cobalt arsenide sulfide (Pmn21, No. 31); r2SCAN; unit cell volume (Z = 2): 88.14 Å³
BaCu2SiSe4 (P3221, No. 154); r2SCAN; unit cell volume (24 atoms): 582.0 Å³; volume per atom: 24.25 Å³
W3Mo5 (Imm2); HISS; cell volume V: 247.6 Å³; number of atoms in the cell: 16
Hf6C2O (P-31m); HISS; volume of the unit cell: 142.4 Å³; number of formula units Z: 1; volume per atom: 15.82 Å³
Mg3CdHg4Se8 (C2); PBEsol; unit cell volume: 794.7 Å³; number of atoms in the cell: 32
fluorite-type lutetium dihydride (Fm-3m, No. 225); LAK; unit cell volume: 128.3 Å³; number of formula units Z: 4
Hf2N2Se (Immm, No. 71); optB86b-vdW; unit cell volume (10 atoms): 173.7 Å³
dizinc stannate (P4322, No. 95); r2SCAN; volume of the conventional unit cell (Z = 4): 324.0 Å³; volume per atom: 11.57 Å³
GeHf5N8 (I-4, No. 82); PET-OMat-S (machine-learned potential); unit-cell volume (28 atoms): 412.8 Å³; volume per atom: 14.74 Å³
Mg(BF4)F (C2/c, No. 15); r2SCAN+rVV10; volume of the unit cell (Z = 4): 314.7 Å³
La4H11F (Cm, No. 8); PBEsol; unit cell volume (Z = 2): 377.9 Å³
C17H14BrMnN2O4S (P-1, No. 2); r2SCAN+rVV10; unit-cell volume (Z = 2): 874.4 Å³; volume per atom: 10.93 Å³
half-Heusler TaRuSb; PET-OMat-S (machine-learned potential); cell volume V (Z = 4): 236.5 Å³; volume per atom: 19.71 Å³
rock-salt scandium(III) nitride; r2SCAN-L; unit cell volume (Z = 4): 91.02 Å³; volume per atom: 11.38 Å³
Ta2VSi2C5 (P3m1, No. 156); HSE06; unit cell volume (Z = 1): 118.7 Å³; volume per atom: 11.87 Å³
W2SnS3Se3 (Cm, No. 8); rVV10; unit cell volume: 396.5 Å³; number of formula units Z: 2; volume per atom: 22.03 Å³
In2Si2S5O (Cm); PBEsol; cell volume: 401.9 Å³; number of atoms in the cell: 20; volume per atom: 20.10 Å³
LiBeVO4 (I-4, No. 82); r2SCANh; cell volume V: 152.7 Å³; number of formula units Z: 2
TlCrS2 (R-3m, No. 166); r2SCAN+rVV10; volume of the unit cell (hexagonal axes): 244.7 Å³; number of atoms in the cell: 12; volume per atom: 20.39 Å³
RbLiZnO2 (P3m1); r2SCAN; unit cell volume: 67.33 Å³; number of atoms in the cell: 5; volume per atom: 13.47 Å³
Ba2SnO4 (I4/mmm); rigid-ion Morse (force field); cell volume V (Z = 2): 229.1 Å³; volume per atom: 16.36 Å³
YSbAt6 (C2, No. 5); r2SCAN+rVV10; cell volume: 717.6 Å³; number of atoms in the cell: 16; volume per atom: 44.85 Å³
Li2MgC2O6 (R-3, No. 148); PBEsol; volume of the unit cell (hexagonal axes): 300.0 Å³; number of atoms in the cell: 33; volume per atom: 9.092 Å³
AgGeTaO5 (C2/c, No. 15); r2SCAN; conventional cell volume: 420.8 Å³; number of formula units Z: 4